| crystal | symmetry | system | functional | surface energy σ [J/m2] |
|---|---|---|---|---|
| LaMg3Zn2(311) | C2/m | terminated by Zn over Zn and La2Mg6 | r2SCAN | 0.87 |
| YBO2Te(120) | Cmc21 | terminated by Te (out of YTe) over O, B, Y (out of YTe) and O | r2SCAN | 0.75 |
| Nb4MoSb4(100) | I4/m | terminated by Sb over Nb | r2SCAN | 0.97 |
| ZnCr2N3(130) | Immm | - | r2SCAN | 1.07 |
| KMgSbCl6(11-20) | P312 | 10.0-Å-thick slab | r2SCAN+D3(BJ) | 0.26 |
| alpha-LaS2 | P21/c | (10-1) surface, ending in La over S | r2SCAN | 0.80 |
| Fe5Pd7(113) | P4/mmm | - | r2SCAN | 1.69 |
| Y8C4Bi | C2/m | (110) surface, 6.9 Å film | PBEsol | 1.32 |
| CaSb2S4(103) | Pnma | - | r2SCAN+rVV10 | 0.41 |
| Ta2NiBe3(11-23) | R-3m | - | r2SCAN | 2.80 |
| RuRh3 | I4/mmm | (100) surface, 7.5 Å film | PBEsol | 3.04 |
| AgAsO3 | R-3 | (11-23) surface | r2SCAN | 0.53 |
| GeSb2Se2Te2(10-11) | R-3m | 10.6-Å-thick slab | MACE-MPA-0 (machine-learned potential) | 0.08 |
| In2AlN3(110) | Cmc21 | - | r2SCAN | 1.77 |
| Ag2HgSiTe4(001) | I-42m | terminated by half a layer of Ag over 2 Te | r2SCAN+rVV10 | 0.34 |
| lead zirconate (PbZrO3) | R-3 | (0001)-oriented surface, terminated by Pb over 3 O | r2SCAN+rVV10 | 0.18 |